Calculated properties

## orthorhombic Sb2Se3 (101)/rhombohedral RbPrSe2 (10-11) junction
r²SCAN+rVV10 with HSE06 band edges results
remark: 4f levels left out
hole barrier from the film into the substrate: 0.378 eV
electron barrier from the substrate into the film: -0.796 eV